Simulation summary

1. TiCrMnC (titanium chromium manganese carbide) in #123: DFT-PBEsol shear elastic modulus 137 GPa, E 335 GPa
2. La-Ni-In compound LaNiIn$_{2}$ in #63: DFT-r2SCAN shear elastic modulus 28.4 GPa, E 75.4 GPa, negative ratio of transverse to axial strain 0.33, crystal density 7.81 g/cm^3, bulk modulus under hydrostatic loading 68.8 GPa, universal anisotropy factor A$_{U}$ 1.3